First-principles data

r2SCAN gives triclinic AgBaO₈S₂ (No. 2) an energy above hull of 25 meV/atom, a cohesive energy of 4.50 eV/atom and a density of 4.44 g/cm³.
r2SCAN+U gives tetragonal Co₂K₆O₅ (No. 136) an energy above hull of 0.0 meV/atom and a density of 2.81 g/cm³.
r2SCAN gives orthorhombic AlO₈RuSr₄ (No. 65) an energy above hull of 0.0 meV/atom, a cohesive energy of 5.60 eV/atom and a density of 5.45 g/cm³.
r2SCAN+rVV10 predicts that triclinic C₁₄H₈Br₆ (No. 2) has an energy above hull of 163 meV/atom, a cohesive energy of 4.81 eV/atom and a density of 2.73 g/cm³.
r2SCAN+rVV10 gives rhombohedral ordered Ba₀.₅Sr₀.₅S (No. 160) an energy above hull of 85 meV/atom, a cohesive energy of 4.97 eV/atom and a density of 4.04 g/cm³.
r2SCAN+U predicts that monoclinic HgO₄Pu (No. 14) has an energy above hull of 127 meV/atom and a density of 8.50 g/cm³.
r2SCAN+U+rVV10 gives PaTiCl6 (C2/m) an energy above hull of 33 meV/atom, a density of 3.78 g/cm³ and a formation energy with spin-orbit coupling of -2.048 eV/atom.
r2SCAN+rVV10 gives orthorhombic CsI₃Na₂ (No. 71) an energy above hull of 37 meV/atom, a cohesive energy of 2.78 eV/atom, a density of 3.73 g/cm³ and a formation energy with spin-orbit coupling of -1.531 eV/atom.
r2SCAN+rVV10 gives Ce4UO8S2 (R-3m) an energy above hull of 72 meV/atom, a cohesive energy of 6.89 eV/atom, a density of 6.84 g/cm³ and a formation energy with spin-orbit coupling of -3.416 eV/atom.
r2SCAN gives monoclinic AgF₄Rh (No. 15) an energy above hull of 48 meV/atom, a cohesive energy of 3.54 eV/atom and a density of 5.53 g/cm³.
r2SCAN+rVV10 gives monoclinic CuH₁₂I₄N₄ (No. 12) an energy above hull of 53 meV/atom, a cohesive energy of 3.12 eV/atom, a density of 3.39 g/cm³ and a formation energy with spin-orbit coupling of -0.393 eV/atom.
r2SCAN+rVV10 gives triclinic C₅H₆Br₂S₅ (No. 2) an energy above hull of 149 meV/atom, a cohesive energy of 3.93 eV/atom and a density of 2.29 g/cm³.